DFT results

ZnCd2S3 (space group #36) by PET-OMat-S (machine-learned potential) → unit cell volume (Z = 4) 577.0 Å³, volume per atom 24.04 Å³
AlMg (space group #123) by DFT-r2SCAN → unit cell volume 37.72 Å³, number of atoms in the cell 2
H-form phosphorus pentoxide by DFT-HSE06 (remark: it relaxed far from the starting structure) → unit cell volume (hexagonal axes, 84 atoms) 1536 Å³, volume per atom 18.28 Å³
GaCu2BSe4 (space group #40) by DFT-PBEsol → cell volume V 610.6 Å³, number of formula units Z 4, volume per atom 19.08 Å³
Ni2AuCoSi4 (space group #6) by PET-OMAD-S (machine-learned potential) → unit cell volume 102.4 Å³, number of atoms in the cell 8
Co2CuAs (space group Pnma) by DFT-PBE → cell volume 204.3 Å³, number of atoms in the cell 16
Zr2IrCo3 (space group R-3m) by DFT-HSE06 → volume of the conventional unit cell (hexagonal axes, 18 atoms) 253.5 Å³, volume per atom 14.08 Å³
Sn4S6TeSe (space group #6) by PBE+D3(BJ) → cell volume V (12 atoms) 290.8 Å³, volume per atom 24.23 Å³
Al4FeNi3 (space group #123) by MS-B86bl → volume of the conventional unit cell 94.56 Å³, number of formula units Z 1
Ga2RuO6 (space group P321) by DFT-r2SCAN → unit cell volume 741.6 Å³, number of formula units Z 8
PbNa (space group #166) by DFT-r2SCAN → unit cell volume (hexagonal axes, 12 atoms) 341.6 Å³
BaAlSnH (space group P3m1) by DFT-PBEsol → unit-cell volume 93.86 Å³, number of atoms in the cell 4
Ta2IrAl3 (space group P4/mmm) by DFT-r2SCAN → unit cell volume (6 atoms) 93.24 Å³
AlInSb2 (space group #160) by DFT-PBEsol → conventional cell volume (hexagonal axes) 382.5 Å³, number of formula units Z 3
Ga6CdAgTe10 (space group #5) by r2SCAN+rVV10 → unit cell volume (72 atoms) 2200 Å³
Ru2TaY (space group #225) by DFT-r2SCAN → cell volume 276.0 Å³, number of formula units Z 4